First-principles data

According to r2SCAN with HSE06 band edges, a F-on-S substitution in shandite Co3InSnS2 (under the most favorable growth conditions for the defect) (remark: further charges may be stable) has a formation energy with the Fermi level at midgap of 1.76 eV.
According to DFT (r2SCAN), trigonal Ge3SiO8 (#154) (temp. 600 K) has a median v_g (heat carriers, highest-κ direction) of 2.4 km/s and a κ-weighted median phonon lifetime for transport along the most conductive direction of 6.9 ps.
According to HSE06 + SOC, p-type transport in hexagonal LiBaSb (#194) has a Seebeck coefficient (1e+18 cm⁻³ doping, 600 K) of 490 uV/K, a Seebeck coefficient (1e+19 cm⁻³ doping, 600 K) of 296 uV/K and a Seebeck coefficient (1e+20 cm⁻³ doping, 600 K) of 126 uV/K.
According to r2SCAN+D3(BJ), rhombohedral titanium disulfide (TiS2) (#166) (external pressure of 2 GPa) has a lattice parameter a of 3.374 Å, a lattice constant c of 18.05 Å, a density ρ of 3.136 g/cm^3, a ⟨d_NN⟩ of 2.403 Å, a shortest Ti nearest-neighbour distance of 2.403 Å and a longest Ti–X distance (X = first-shell neighbor) of 2.403 Å. When TiS2 (hexagonal, P-3m1) at ambient pressure is measured, the density is 3.22 g/cm³.
According to DFT (r2SCAN), orthorhombic La3Al4 (#71) has an orbital-resolved DOS at E_F for La 5d (eV⁻¹ per La atom) of 0.91, an orbital-resolved DOS at E_F for La 4f (eV⁻¹ per La atom) of 0.049 and an orbital-resolved DOS at E_F for Al 3p (eV⁻¹ per Al atom) of 0.27.
At the r2SCAN+rVV10 level, YBiCo2Se5 (P4/nmm) shows a density ρ of 6.67 g/cm^3, a signed distance to the hull of all other phases (positive above) of 216 meV per atom, a cohesive energy of the solid of 4.02 eV atom⁻¹ and a N(E_F) of 0.32 per eV per atom.
According to DFT (LDA), the (010) surface of ZrTiMo2C4 (C2/m) (4.6 Å film) has an electronic density of states near the Fermi level (within about 0.2 eV) of 0.433 states/eV per atom.
According to DFT (r2SCAN), C15 YCo2(110) (terminated by half a layer of Co, with YCo beneath) has a work function Φ of 3.61 eV.
At the DFT (r2SCAN) level, rhombohedral Li8OBr3Cl3 (#166) shows a magnitude of C_Q(Br) of 59.7 MHz, a max. NQR freq. (Br) of 29.9 MHz, an electric field gradient (EFG) V_zz at chlorine nuclei of 3.12 ×10²¹ V/m², a quadrupole asymmetry parameter for chlorine of 0.63, a magnitude of C_Q(Cl) of 6.15 MHz and a max. NQR freq. (Cl) of 3.28 MHz.
At the DFT (r2SCAN) level, cubic Ti4Co7Si6 (#229) shows a stiffness coefficient c11 of 356 GPa, a stiffness coefficient c12 of 132 GPa and a stiffness coefficient c44 of 146 GPa.
At the DFT (PBEsol) level, trigonal Co6NiTa2V2 (#156) (under biaxial strain of -4.5% in the (0001) plane, other dimensions fixed) shows an electronic density of states near the Fermi level (within about 0.4 eV) of 0.773 states/eV per atom, a strain energy of 102.1 meV per atom and an average in-plane normal stress (+ tensile, − compressive) of -33.51 GPa.
According to HSEsol, tetragonal SrFe2ZrO6 (#123) has a magnetization M of 0.43 Bohr magnetons per atom.